Computed values

Task: estimate the r2SCAN meta-GGA result for Mg2MoNi9 (R3m).
Answer: plasma frequency 2.68 eV, Fermi-surface rms average of v_F 2.24 ×10⁵ m/s, product of resistivity and mean free path 18.9 ×10⁻¹⁶ Ω m², plasma frequency along the direction where it is lowest 2.04 eV, highest plasma frequency ω_p in any direction 2.94 eV and resistivity–mean free path product along the best axis 16.3 ×10⁻¹⁶ Ω m²